Computed values

At the r2SCAN meta-GGA level, HoWC2 (Pnma) shows a heat of formation of -0.43 eV atom⁻¹. At the r2SCAN+rVV10 level, La3P2S (Immm) shows a stiffness coefficient c44 of 33.6 GPa, a stiffness coefficient c55 of 80.5 GPa and a stiffness coefficient c66 of 34.1 GPa. According to r2SCAN meta-GGA, Ce2O(PO4)2 (Cmce) has an electron m* (∥ a) of 27 m_0. At the HSE06 hybrid DFT level, monoclinic Ag2 As1 Cu1 S4 (C2) shows a calculated band-gap energy of 1.48 eV. At the r2SCAN meta-GGA level, orthorhombic La2TeO6 (lanthanum orthotellurate) (P212121) shows an electron–LO-phonon coupling constant αe of 2.50, an electron polaron stabilization energy of 154 meV, an electron-polaron mass m_pol of 1.2 m_0 and an average LO phonon energy of 60 meV. At the DD-RSH-CAM level, interstitial Nb in fergusonite lanthanum orthoniobate (C2/c) shows a (5+/4+) defect level above the top of the valence band of 2.97 eV, a (5+/4+) defect level below the bottom of the conduction band of 3.61 eV, a (4+/3+) defect level above the top of the valence band of 3.56 eV, a (4+/3+) defect level below the bottom of the conduction band of 3.02 eV, a (3+/2+) defect level above the top of the valence band of 4.07 eV and a (3+/2+) defect level below the bottom of the conduction band of 2.52 eV. At the r2SCAN meta-GGA level, AgTa2O6 (P4/mmm) shows a hyperbolic bandwidth of 0.00 eV and an average imaginary part of the interband relative permittivity (800–2500 nm) of 2.3. At the r2SCAN+U level, Pb5MnSb2O11 (Cmcm) shows a heat of formation of -1.58 eV atom⁻¹. According to DD-RSH-CAM, a N vacancy in monoclinic Hf3 N2 O3 (Cm) (position 2a, x/a = 0.16, y/b = 0, z/c = 0.51) (remark: further charges may be stable) has a (-/2-) defect level above the top of the valence band of 4.81 eV, a (-/2-) defect level below the bottom of the conduction band of 0.42 eV, a (2-/3-) defect level above the top of the valence band of 5.22 eV and a (2-/3-) defect level below the bottom of the conduction band of 0.01 eV. According to r2SCAN meta-GGA, monoclinic Co1 Ni1 Te4 (P2/m) has a V/N of 22.9 Å3/atom. According to PBEsol+DMFT, orthorhombic Ca1 Cu1 F2 O2 Sr1 (Cmcm) (remark: doubtful: the run may have ended in a false, metastable or unconverged electronic or spin state) has a largest local d moment surviving at long times in the paramagnet of 0.324 μB and a quasiparticle mass enhancement factor m*/mb of 2.703. According to r2SCAN meta-GGA, cubic Ce1 Os4 P12 (Im-3) has an electric field gradient (EFG) Vzz at cerium nuclei of 0.00 ×10²¹ V/m², an electric field gradient (EFG) Vzz at phosphorus nuclei of -6.11 ×10²¹ V/m² and an asymmetry parameter η of the P EFG tensor of 0.50. At the HSE06 hybrid DFT level, an O vacancy in orthorhombic SrZnO2 (strontium zincate) (Pnma) (Wyckoff position 4c at (0.05, 0.25, 0.74)) (remark: further charges may be stable) shows an E_ZPL (hole capture, initial charge +1) of 2.28 eV, a relaxation energy for hole capture in charge state +1 of 1.20 eV, a mean phonon energy Eph for capture of a hole by the +1 charge state of 42 meV, a S (Huang–Rhys, lower bound) for h⁺ capture at q = +1 of 28.4, a ΔEb (classical, nonradiative hole capture, q = +1) of 0.24 eV and an emission maximum assuming radiative hole capture by a center of charge +1 of 1.08 eV. According to r2SCAN meta-GGA, tetragonal Au3 La1 Sc2 (P4/mmm) has a reflectivity (450 nm) of 39 %, a reflectivity (550 nm) of 52 %, a reflectivity (633 nm) of 49 % and a reflectivity (650 nm) of 52 %. According to r2SCAN+rVV10 shifted to the HSE06 gap, tetragonal Al2 Bi1 Se4 (P4/nnc) has a threshold energy for direct absorption of 1 per micrometer of 3.06 eV, a calculated energy difference ΔE (absorption onset minus band gap) of 0.04 eV, a threshold energy for direct absorption of 10 per micrometer of 3.15 eV, an α at 589 nm (direct transitions only) of 0.00 per μm and a photovoltaic efficiency limit of a 0.5 μm film from direct optical transitions of 3.8 %. According to r2SCAN+rVV10, orthorhombic Ag3 Cs1 Gd2 Se5 (Cmcm) (300 K) has a lattice thermal conductivity κL of 0.99 W m⁻¹ K⁻¹, a κ_lat without phonon-isotope scattering of 0.99 W m⁻¹ K⁻¹, a lattice thermal conductivity at a grain size of 100 nm of 0.74 W m⁻¹ K⁻¹, a lattice contribution to the thermal diffusivity of 0.65 mm²/s, a CV of 1.53 MJ/(m³ K) and an anharmonic phonon linewidth as a percentage of phonon frequency (weighted by heat capacity) of 4.1. According to r2SCAN with HSE06 band edges, O substituting for As in zincblende aluminium arsenide (F-43m) has a FWHM at room temperature of the luminescence from electron capture by a centre of charge +1 of 0.43 eV. At the r2SCAN+rVV10 level, SrPd2Bi2 (C2/m) shows a hyperbolic bandwidth of 0.00 eV and an average imaginary part of the interband relative permittivity (800–2500 nm) of 17. According to r2SCAN meta-GGA, hexagonal Bi2 Hf3 Pt1 Zr3 (P-62m) has a V/N of 22.4 Å3/atom. According to r2SCAN+rVV10, monoclinic Ta1 Te6 Ti2 (C2/m) has a ρλ along the worst axis of 136 ×10⁻¹⁶ Ω m². According to HSE06 hybrid DFT, hexagonal Ag2 Nb2 O21 P6 (P63/m) has a calculated band-gap energy of 2.60 eV. At the r2SCAN + spin-orbit coupling level, trigonal C2 K2 Pd1 (P-3m1) shows a thermoelectric power of the undoped crystal parallel to the a axis at 900 K of -926 μV K⁻¹ and a thermoelectric power of the undoped crystal parallel to the c axis at 900 K of 19 μV K⁻¹. According to r2SCAN meta-GGA, tri-α-PbO2-type zinc tantalate (300 K) has a lattice thermal conductivity κL of 3.2 W m⁻¹ K⁻¹, a κ_lat without phonon-isotope scattering of 3.2 W m⁻¹ K⁻¹, a lattice thermal conductivity at a grain size of 100 nm of 2.5 W m⁻¹ K⁻¹, a lattice contribution to the thermal diffusivity of 1.1 mm²/s, a CV of 2.78 MJ/(m³ K) and an anharmonic phonon linewidth as a percentage of phonon frequency (weighted by heat capacity) of 2.9. According to r2SCAN meta-GGA, tetragonal As2 Ga1 Nb5 (I4/mcm) (remark: metallic, and in good metals electrons carry most of the heat) has a B/G of 1.83, a P-wave velocity VP of 6.20 km s⁻¹, a shear wave velocity of 3.48 km s⁻¹, a mean acoustic wave velocity of 3.88 km s⁻¹, a characteristic Debye temperature Θ of 453 K and a lower limit of lattice thermal conductivity of 1.1 W m⁻¹ K⁻¹.